First-principles data

SrFe2O4 (#11) was studied in r2SCAN, where its ρ equals 4.80 g/cm^3, its E_hull (compound itself excluded from the hull) equals 90 meV atom⁻¹ and its E_coh per atom equals 5.27 eV/atom.
K2CdSnS4 (#5) was studied in r2SCAN, where its ρ equals 3.17 g/cm^3 and its E_coh per atom equals 3.26 eV/atom. In the lab, K2CdSnS4 (monoclinic) shows a density of 3.209 g/cm³ (X-ray density).
YMn2GaGe (#107) was studied in r2SCAN, where its ρ equals 6.25 g/cm^3, its E_hull (compound itself excluded from the hull) equals -26 meV atom⁻¹, its E_coh per atom equals 4.02 eV/atom and its electronic DOS g(EF) equals 0.44 per eV per atom.
Within r2SCAN, GdTa2Ge2 (#139) is found to have a ρ of 11.27 g/cm^3, an E_coh per atom of 6.12 eV/atom and an electronic DOS g(EF) of 0.24 per eV per atom.
In2AlBr6 (P-4) was studied in r2SCAN+rVV10, where its ρ equals 3.99 g/cm^3, its E_hull (compound itself excluded from the hull) equals 25 meV atom⁻¹ and its E_coh per atom equals 3.02 eV/atom.
MgCu2ZnGe2 (P4/nmm) was studied in r2SCAN, where its ρ equals 6.43 g/cm^3, its E_hull (compound itself excluded from the hull) equals 57 meV atom⁻¹, its E_coh per atom equals 3.20 eV/atom and its electronic DOS g(EF) equals 0.25 per eV per atom.
Within vdW-DF3-opt2, Bi2CuS2Cl3 (#12) is found to have a ρ of 6.10 g/cm^3 and an E_hull (compound itself excluded from the hull) of 14 meV atom⁻¹.
Within r2SCAN+rVV10, Gd2S3 (#122) is found to have a ρ of 6.22 g/cm^3, an E_hull (compound itself excluded from the hull) of 26 meV atom⁻¹ and an E_coh per atom of 5.93 eV/atom. In the lab, Gd2S3 (phase not stated) shows a density of 6.1 g/cm³.